Compound, Symmetry, Functional, Result
triclinic Mo2Si4O7(PO4)4, P-1, r2SCAN+U, average on-site harmonic force constant for molybdenum 631 N/m; average on-site harmonic force constant for silicon 791 N/m; average on-site harmonic force constant for phosphorus 1032 N/m; average on-site harmonic force constant for oxygen 397 N/m
L12 Fe3Ga, -, DFT (r2SCAN), average on-site harmonic force constant for iron 158 N/m; average on-site harmonic force constant for gallium 161 N/m
tetragonal Ba5Sm8Mn4O21, I4/m, r2SCAN+U, average on-site harmonic force constant for barium 83 N/m; average on-site harmonic force constant for samarium 243 N/m; average on-site harmonic force constant for manganese 184 N/m; average on-site harmonic force constant for oxygen 130 N/m
orthorhombic CdBe2Se3, Fdd2, DFT (r2SCAN), average on-site harmonic force constant for cadmium 106 N/m; average on-site harmonic force constant for beryllium 104 N/m; average on-site harmonic force constant for selenium 147 N/m
SrCa3Ti4O12, Pm, DFT (r2SCAN), average on-site harmonic force constant for strontium 146 N/m; average on-site harmonic force constant for calcium 104 N/m; average on-site harmonic force constant for titanium 323 N/m; average on-site harmonic force constant for oxygen 184 N/m
orthorhombic-I HfO2, Pbca, DFT (r2SCAN), average on-site harmonic force constant for hafnium 363 N/m; average on-site harmonic force constant for oxygen 230 N/m
cubic CaRh2Sn, Fm-3m, DFT (r2SCAN), average on-site harmonic force constant for calcium 141 N/m; average on-site harmonic force constant for rhodium 104 N/m; average on-site harmonic force constant for tin 128 N/m
Nb14S5, Pnma, DFT (r2SCAN), average on-site harmonic force constant for niobium 187 N/m; average on-site harmonic force constant for sulfur 195 N/m